Computed values

Task: estimate the r2SCAN result for Ge₄Y₅ [Cmce].
Answer: formation energy -0.99 eV/atom

Experimentally, Si3V5 (I4/mcm) has a formation enthalpy of -401.7 kJ/mol, or -0.52037 eV/atom.
Task: estimate the PBE+D3 result for W5Si3-type Si₃V₅.
Answer: formation energy -0.66 eV/atom